Simulation summary

| compound | space group | functional | result |
|---|---|---|---|
| KBa₃Ga₅Se₁₀Cl₂ | P1 | r2SCAN+rVV10 | unit cell volume (Z = 1) 580.2 Å³ |
| K₂Si₂O₅ | Cc | r2SCAN+rVV10 | unit cell volume (108 atoms) 1612 Å³ |
| Sn₂PtSe₆ | P3̄m1 | rev-vdW-DF2 | unit cell volume 218.0 Å³; number of formula units Z 1 |
| alpha-Na₂MoO₄ | - | AM05 | unit cell volume 770.6 Å³; number of atoms in the cell 56 |
| LaInO | P4/nmm | r2SCAN+rVV10 | unit cell volume (6 atoms) 141.1 Å³ |
| K₂BaPb₃O₈ | R3m | r2SCAN | unit cell volume (hexagonal axes) 756.4 Å³; number of atoms in the cell 42; volume per atom 18.01 Å³ |
| CaSrHfTiO₆ | Pmm2 | PW91 | unit cell volume (10 atoms) 133.1 Å³ |
| AlSeCl | Pnma | r2SCAN+rVV10 | unit cell volume 308.5 Å³; number of formula units Z 4 |
| LiAgSnF₆ | R3 | r2SCAN | unit cell volume (hexagonal axes) 365.9 Å³; number of formula units Z 3; volume per atom 13.55 Å³ |
| K₂TiF₅ | Immm | HSE06 | unit cell volume (Z = 2) 278.0 Å³ |
| Ba2MgF6 | P-3m1 | PET-MAD-S 1.6 (machine-learned potential) | unit cell volume (Z = 1) 148.9 Å³ |
| In5As4Sb | I-4 | r2SCAN | unit cell volume (20 atoms) 594.8 Å³; volume per atom 29.74 Å³ |
| CaBe2Ge2-type CeNi₂As₂ | - | MACE-MPA-0 (machine-learned potential) | unit cell volume (10 atoms) 166.8 Å³ |
| Ca₂BiVO₆ | Cmc2₁ | r2SCAN | unit cell volume 587.6 Å³; number of formula units Z 4 |
| TlCl | Fm-3m | WC | unit cell volume 253.6 Å³; number of formula units Z 4 |
| Pb₃Sb₄O₉ | R3 | r2SCAN | unit cell volume (hexagonal axes, 48 atoms) 1008 Å³ |